DFT results

r²SCAN+U+rVV10 predicts that Cl6FeNiTl2 [P4/mmm] has a unit cell volume of 229.8 Å³, a number of formula units Z of 1 and a volume per atom of 22.98 Å³.

r²SCANh predicts that Li4Cu2Se3 [Immm] has a unit-cell volume (18 atoms) of 304.2 Å³.

r²SCAN predicts that half-Heusler MgPdSb has a unit cell volume of 249.4 Å³ and a number of atoms in the cell of 12.

r²SCAN predicts that Fe2GeMn [F-43m] (remark: doubtful) has a unit cell volume (16 atoms) of 202.0 Å³.

HSE06 gives Ba2TiO4 (barium orthotitanate) [I4/mmm] a cell volume V (Z = 2) of 212.5 Å³ and a volume per atom of 15.18 Å³.

r²SCAN predicts that F4MnZn [C2/c] has a unit cell volume of 278.3 Å³ and a number of formula units Z of 4.

r²SCAN predicts that O9Rb9Ti2 [P-1] has a unit cell volume (Z = 2) of 885.6 Å³.

LDA gives Ga2GeS4 [R-3m] a unit-cell volume (hexagonal axes, Z = 3) of 386.3 Å³.

r²SCAN predicts that CoS4Sc2 [Fd-3m] has a cell volume V of 1140 Å³ and a number of atoms in the cell of 56.

r²SCAN predicts that Ge3Ni2Pt2Si [Pm] has a volume of the conventional unit cell of 116.6 Å³ and a number of formula units Z of 1.

r²SCAN gives Au3CuGa4La2 [P-4m2] a cell volume V (Z = 1) of 202.9 Å³.

PET-OMat-S (machine-learned potential) predicts that AsGaPSb [Pmm2] has a unit-cell volume of 108.4 Å³ and a number of atoms in the cell of 4.